Computed values

| compound | symmetry | theory | total ms (with SOC) [μB per formula unit] |
|---|---|---|---|
| Np3ZnTl2O12 | P-1 | r2SCAN+U | 0.94 |
| V3Sb2 | C2/m | r²SCAN | 1.95 |
| CuPt6Fe3 | P21/m | r²SCAN | 11.64 |
| Mn3TlSe5 | C2/m | r²SCAN | 12.00 |
| HfAl2Sr3O9 | P-3m1 | r²SCAN | 2.00 |
| Ir3Ni5 | P4/mmm | r²SCAN | 3.89 |
| CaLa5Sn3 | P63/mcm | r²SCAN | 3.68 |
| ZnAu3Ba8 | R-3m | r2SCAN+rVV10 | 0.77 |
| Re5Ce12C15 | P-62m | r²SCAN | 10.18 |
| RhFe3Sb8 | P2/m | r²SCAN | 1.23 |
| Y7SbSe5 | Cmcm | r2SCAN+rVV10 | 0.88 |
| AgBiFe2O8 | P1 | r²SCAN | 2.00 |
| PbLi2NaF8 | P2/m | r²SCAN | 1.00 |
| Pu2Rb2O7 | Imma | r2SCAN+U | 3.80 |
| PuSr3O6 | R-3 | r²SCAN | 0.93 |
| Ti2Te2O5F5 | P21/m | r2SCAN+U+rVV10 | 1.00 |
| HgRa2F8 | Immm | r²SCAN | 0.67 |
| InYbCsTe3 | Cmcm | r2SCAN+rVV10 | 0.10 |
| Cs4Pu3O10 | P-1 | r2SCAN+U | 7.64 |
| SnY6Si2 | Immm | r²SCAN | 0.21 |